First-principles data

Si5TeO12 (C2)
functional: r²SCAN
magnetic moment per formula unit: 0.00 μB

NiPdRhFe (Pmmm)
functional: LAK
magnetic moment per formula unit: 5.36 μB

Pd6MnSb (P4/mmm)
functional: r²SCAN
remark: other calculations of this phase find no net moment
magnetic moment per formula unit: 4.92 μB

pretulite (ScPO4)
functional: r²SCAN
magnetic moment per formula unit: 0.00 μB

CuGdLaO4 (I4mm)
functional: r²SCAN
remark: other calculations of this phase find no net moment
magnetic moment per formula unit: 7.00 μB

MnO2 (P42/m)
functional: r²SCAN+U
magnetic moment per formula unit: 0.00 μB

MnAgO3 (R-3)
functional: r²SCAN+U
magnetic moment per formula unit: 2.0 μB

CoZn2SbO6 (R3)
functional: r²SCAN+U
magnetic moment per formula unit: 0.00 μB

Co5W (Cmmm)
functional: PBEsol
remark: doubtful; another spin order may be lower
magnetic moment per formula unit: 3.74 μB

GaInFeSe4 (I-4)
functional: PBEsol
remark: another spin order may be lower
magnetic moment per formula unit: 4.00 μB

MoCe4O10 (R-3m)
functional: r²SCAN+U
magnetic moment per formula unit: 2.00 μB

half-Heusler ScNiSb (F-43m)
functional: r²SCAN
magnetic moment per formula unit: 0.00 μB